First-principles data

- PbBi2O3(TeO3) [Cmc21]: DFT (r2SCAN) cell volume (40 atoms) 643.2 Å³
- FeLiO₂ [R-3m, No. 166]: MACE-MPA-0 (machine-learned potential) unit-cell volume (hexagonal axes, Z = 3) 117.5 Å³
- KCuZnAs4 [I-4m2]: r²SCAN+rVV10 unit cell volume 326.8 Å³, number of formula units Z 2
- CuPtMg [Pnma, No. 62]: DFT (r2SCAN) unit cell volume (Z = 4) 172.9 Å³, volume per atom 14.41 Å³